Computed values

formula & symmetry & functional & result \\
\hline
barium gallium germanide (Ba$_3$Ga$_2$Ge$_3$) & No. 63 & r2SCAN & PDOS(E$_F$) of barium 5d orbitals per eV per atom of Ba 0.29; PDOS(E$_F$) of gallium 4s orbitals per eV per atom of Ga 0.024; PDOS(E$_F$) of gallium 4p orbitals per eV per atom of Ga 0.12; PDOS(E$_F$) of germanium 4s orbitals per eV per atom of Ge 0.023; PDOS(E$_F$) of germanium 4p orbitals per eV per atom of Ge 0.24 \\
intermetallic MnFeNiAl & No. 216 & r2SCAN & PDOS(E$_F$) of manganese 3d orbitals per eV per atom of Mn 0.43; PDOS(E$_F$) of iron 3d orbitals per eV per atom of Fe 0.88; PDOS(E$_F$) of nickel 3d orbitals per eV per atom of Ni 0.24; PDOS(E$_F$) of aluminum 3p orbitals per eV per atom of Al 0.17 \\